Formula & Space group & Method & Remark & ε(0) & expt. \\
\hline
strontium gallate & P2_1 & r2SCAN meta-GGA & - & 9 & SrGa2O4 (phase not stated): static permittivity 9.2 (ceramic, at microwave frequency, sintered at 1275 C) \\
HoNbO4 & C2/c & r2SCAN meta-GGA & - & 19 & - \\
BaCrO5Sr2 & I4/mcm & r2SCAN+U and HSE06 & - & 22 & - \\
Au2Rb2Se4Th & C2/m & r2SCAN meta-GGA & doubtful & 13 & - \\
AsEuLiS3 & P2_1/c & PBEsol+U & - & 13 & - \\
Ag2ZrF7 & C2/c & r2SCAN and HSE06 & - & 16 & - \\